When the (0001) surface of BaNi in R-3m is calculated with r2SCAN+rVV10, the surface energy σ is 0.32 J/m^2.